DFT results

Formula & Symmetry & System & Theory & Remark & Result \\
\hline
orthorhombic SrAu$_2$ & Imma & (101) slab, terminated by 2 Au, with Sr beneath & DFT-r2SCAN & - & WF 4.30 eV \\
Ag2In2TeSe3 & C2 & Te vacancy & DFT-HSE06 & further charges may be stable & (2+/0) defect level above the top of the valence band 0.28 eV; (2+/0) defect level below the bottom of the conduction band 0.64 eV \\
CeRuSi3 & I4mm & - & DFT-r2SCAN & - & magnetization M 0.00 μB per atom \\
monoclinic Sr$_6$TeSe$_2$S$_3$ & C2/m & absolute temperature 600 K & r²SCAN+rVV10 & - & lattice thermal conductivity κ$_L$ 2.5 W m⁻¹ K⁻¹; lattice thermal conductivity without isotope scattering 2.5 W m⁻¹ K⁻¹; κ$_L$ at 100 nm grain size 1.8 W m⁻¹ K⁻¹; lattice thermal diffusivity 1.8 mm²/s; isochoric volumetric heat capacity 1.37 MJ/(m³ K); heat-capacity-weighted anharmonic phonon linewidth as a percentage of frequency 3.1 \\
tetragonal Ba$_2$CuUO$_6$ & I4/mmm & - & r²SCAN+U & - & E_above_hull 16 meV atom⁻¹; ρ$_{calc}$ 7.50 g cm⁻³; formation energy per atom including spin-orbit coupling -2.947 eV atom⁻¹ \\
monoclinic CuNiP$_2$O$_7$ & C2 & - & r²SCAN+U & - & maximum local spin magnetic moment μ$_{spin}$ within a sphere 1.72 Bohr magnetons \\
MgCu2-type HfMo$_2$(110) on a rhombohedral LaAlO$_3$(11$\bar{2}$0) substrate & - & - & r²SCAN+rVV10 & this method failed a lab check: work of separation & ideal work of separation 2.51 J m⁻² \\
tetragonal CaGaSn$_2$ & P4/mmm & - & DFT-r2SCAN & - & reflectivity for light of wavelength 450 nm 80 %; reflectivity for light of wavelength 550 nm 80 %; reflectivity for light of wavelength 633 nm 79 %; reflectivity for light of wavelength 650 nm 78 % \\
Al2TiBr8 & Pnnm & - & r²SCAN+U+rVV10 & - & vibrational free energy at 50 K 27 meV atom⁻¹; vibrational free energy at 100 K 20 meV atom⁻¹; vibrational free energy at 200 K -6 meV atom⁻¹; vibrational free energy at 298 K -43 meV atom⁻¹; vibrational free energy at 600 K -200 meV atom⁻¹; vibrational free energy at 1000 K -467 meV atom⁻¹ \\
Ba2InTaO6 & Fm-3m & - & HSE06+BSE & - & lowest direct exciton binding energy 1.184 eV; spectral position of the lowest-energy bright exciton 5.243 eV; refractive index n at 589 nm with electron-hole interaction 2.129 \\
monoclinic MnPd$_8$Te$_2$ & C2/m & - & DFT-r2SCAN & - & single-crystal elastic constant C11 99.2 GPa; single-crystal elastic constant C12 90.4 GPa; single-crystal elastic constant C13 92.3 GPa; single-crystal elastic constant C22 165 GPa; single-crystal elastic constant C23 126 GPa; single-crystal elastic constant C33 222 GPa \\
ErAu4 & I4/m & - & DFT-r2SCAN & - & V/N 18.8 A^3/atom \\
orthorhombic ScFe$_2$BC & Cmcm & - & r²SCAN + spin-orbit coupling & - & MCA constant 0.83 MJ/m³; magnetic anisotropy ΔE 0.14 meV per magnetic atom \\
monoclinic C$_4$O$_2$S$_4$ & P2$_1$/c & - & r²SCAN+rVV10 & - & ΔE$_f$ -0.15 eV atom⁻¹ \\
V3Te2 & I4/mmm & sheet, 1 layer & r²SCAN+D3(BJ) & - & energy of cleavage 0.65 J m⁻² \\
monoclinic La$_2$NiSiN & P2$_1$/m & - & DFT-r2SCAN & - & real part of the dielectric function at 633 nm 5.0; imaginary relative permittivity (2nk) at 633 nm 9.9 \\
orthorhombic Mg$_5$Sn$_6$ & Immm & - & DFT-r2SCAN & - & bare plasma frequency ω$_{pl}$ 8.05 eV; root-mean-square Fermi velocity 12.4 ×10⁵ m/s; figure of merit ρ$_{0λ}$ 9.86 ×10⁻¹⁶ Ω m²; smallest intraband plasma frequency 7.46 eV; ħω_p (max) 8.35 eV; figure of merit ρλ along the optimal transport axis 9.21 ×10⁻¹⁶ Ω m² \\
trigonal BaCaAl$_4$O$_8$ & P$\bar{3}$1m & conduction electrons & r²SCAN + spin-orbit coupling & - & maximum power factor per unit relaxation time (PF/τ) for Seebeck magnitudes ≥ 100 μV/K at 900 K 13 ×10¹⁰ W/(m K² s) \\
film of tetragonal Mo$_2$N(101) on trigonal La$_2$O$_3$(0001) & - & - & r²SCAN+rVV10 with HSE06 band edges & this method failed a lab check: a barrier's change between two metals on one substrate & Φ$_{Bn}$ 1.89 eV; Φ$_{Bp}$ 3.38 eV \\
ZnHgSe2 & P-4m2 & - & DFT-PBEsol & - & Voigt–Reuss–Hill shear modulus 19.45 GPa; VRH-averaged elastic modulus E 52.45 GPa; elastic stiffness constant C$_{11}$ 87.21 GPa; elastic stiffness constant C$_{12}$ 33.89 GPa; elastic stiffness constant C$_{13}$ 50.25 GPa; elastic stiffness constant C$_{33}$ 75.20 GPa \\
α-quartz silica & P3$_2$21 & Hf–C complex (Hf$_{Si}$–C$_{Si}$) & DFT-HSE06 & C_Si–Hf_Si can rearrange into a lower defect & complex binding energy for p-type limit, E$_F$ = E$_v$ (> 0 is attractive) 0.95 eV; complex binding energy for E$_F$ = E$_v$ + E$_g$/2 (> 0 is attractive) 0.71 eV; complex binding energy for neutral pair from neutral constituents (> 0 is attractive) 0.71 eV \\
hexagonal KSnSb & P6$_3$mc & conduction electrons & r²SCAN + spin-orbit coupling & The undoped crystal's own electrons and holes change the coefficient by 10 μV/K or more up to 10¹⁸ per cm³ at 600 K and up to 10¹⁹ at 900 K, and the second set's often at heavier doping and lower temperature too. Those values hang on the gap, and on giving electrons and holes the same relaxation time. r2SCAN usually makes a gap too narrow. HSE06 gives these bands a gap of 0.64 eV & thermopower at 300 K for a doping level of 1e+18 cm⁻³ -496 μV/K; thermopower at 300 K for a doping level of 1e+19 cm⁻³ -301 μV/K; thermopower at 300 K for a doping level of 1e+20 cm⁻³ -128 μV/K; thermopower at 300 K for a doping level of 1e+21 cm⁻³ -36 μV/K \\
cubic MnRuAuAl & F$\bar{4}$3m & - & DFT-r2SCAN & - & density of states within about 0.2 eV of the Fermi energy 0.363 states/eV per atom; average band velocity magnitude at E$_F$ 5.401 10⁵ m/s; spin polarization P close to the Fermi level 28.62 %; maximum local spin moment 3.994 Bohr magnetons \\
Ru₃CdSiGe & I4/mmm & lattice parameters set to Ru₃ZnSiGe values & DFT-PBEsol & - & average nearest-neighbor distance 2.502 angstrom; mean bond length between the Cd site and its 14 nearest neighbours 2.827 angstrom \\
orthorhombic BaLa$_3$Mg$_4$ & Pmmm & - & DFT-r2SCAN & - & D(E$_F$) 0.96 per eV per atom \\
CePb₂K₃Se₆ & C2/m & - & r²SCAN+rVV10 & - & D(E$_F$) 0.57 per eV per atom \\
tetragonal MnAu$_2$ & I4/mmm & (001) slab, Au-terminated, with Mn beneath & DFT-r2SCAN & - & WF 4.70 eV \\
Ba2PdHfO6 & Fm-3m & electrons & HSE06 + spin-orbit coupling & - & thermopower at 600 K for a doping level of 1e+18 cm⁻³ -735 μV/K; thermopower at 600 K for a doping level of 1e+19 cm⁻³ -537 μV/K; thermopower at 600 K for a doping level of 1e+20 cm⁻³ -339 μV/K; thermopower at 600 K for a doping level of 1e+21 cm⁻³ -150 μV/K \\
orthorhombic FePd$_3$Cu$_2$ & Cmmm & - & DFT-r2SCAN & - & mean net atomic charge of Fe from Bader analysis 0.80 e; mean net atomic charge of Pd from Bader analysis -0.40 e; mean net atomic charge of Cu from Bader analysis 0.20 e \\
monoclinic NH$_4$Ga(NH$_3$)F$_4$ & C2/m & - & r²SCAN+rVV10 & - & ρ$_{calc}$ 2.75 g cm⁻³ \\
rhombohedral Ba$_6$Ga$_5$O & R$\bar{3}$c & (10$\bar{1}$4) slab, Ba-terminated, with Ba beneath & DFT-r2SCAN & - & WF 2.13 eV \\
Y2IrSe & R-3m & - & DFT-r2SCAN & - & reflectivity for light of wavelength 450 nm 30 %; reflectivity for light of wavelength 550 nm 43 %; reflectivity for light of wavelength 633 nm 44 %; reflectivity for light of wavelength 650 nm 44 % \\